With r²SCAN, we obtain for Cs1 O8 P3 (P1) a density of 2.89 g/cc and a cohesive energy of the solid of 5.06 eV per atom.